DFT results

With r²SCAN+rVV10, we obtain for P-6m2 TaN(10-10) on P4/mmm TiAlN2(001) [rock salt (100)] a work of separation of 4.27 J/m², a shortest distance across of 1.88 Å and a contact potential of 2.86 eV.
With r²SCAN+rVV10, we obtain for PtSn₂(110) [Fm3̄m]/Na₂S₅(110) [Pnma] (remark: this method failed a lab check: work of separation) a work of separation of 0.57 J/m².
Calculations on FePd(100) [P4/mmm]/Sb(0001) [R3̄m] with r²SCAN+rVV10 yield a work of separation of 1.98 J/m², a shortest distance across of 2.65 Å and a contact potential of -0.07 eV.
With r²SCAN+rVV10, we obtain for BaSnO₃(100) [Pm3̄m]/BaMg₂Sb₂(0001) [P3̄m1] a work of separation of 1.91 J/m², a shortest distance across of 2.00 Å and an interface dipole of -0.16 eV.
With r²SCAN+rVV10, we obtain for Pd₃S(001) [Cmcm]/Nb₃Te(110) [Pm3̄n] a work of separation of 5.12 J/m² and a shortest distance across of 2.50 Å.
Calculations on P42/mnm TaO2(110) on Fm-3m TaN(100) with r²SCAN+rVV10 yield a work of separation of 1.86 J/m², a shortest distance across of 2.04 Å and a contact potential of 1.55 eV.
With r²SCAN+rVV10, we obtain for RuO₂(101) [P4₂/mnm]/InGaN₂(110) [Pmc2₁] [wurtzite (10-10)] (remark: this method failed a lab check: work of separation) a work of separation of 1.29 J/m².
Calculations on FeSe₂(010) [Pnnm]/Sr₂SnS₄(010) [Ama2] with r²SCAN+rVV10 yield a work of separation of 0.54 J/m², a shortest distance across of 2.35 Å and an interface dipole of 1.47 eV.
Calculations on Mg-terminated KMgF₃(001) with a Ni(001) overlayer with r²SCAN+rVV10 (remark: this method failed a lab check: a work of adhesion's change between two substrates) yield a work of separation of 0.62 J/m², a work of adhesion (at most twice the metal's surface energy) of 0.62 J/m² and a contact angle of 142 degrees.
Calculations on Ir(111) [Fm3̄m]/Pd₃Sn(111) [Pm3̄m] with r²SCAN+rVV10 yield a work of separation of 4.00 J/m², a shortest distance across of 2.78 Å and a contact potential of 0.80 eV.
With r²SCAN+rVV10, we obtain for V₆Si₅(110) [Ibam]/Ta₂Ni(110) [I4/mcm] a work of separation of 5.02 J/m², a shortest distance across of 2.52 Å and a contact potential of 0.97 eV.
With r²SCAN+rVV10, we obtain for Ni₃Se₂(011̄2) [R32]/Sc₂Te₃(001) [Fddd] (remark: this method failed a lab check: work of separation) a work of separation of 0.991 J/m².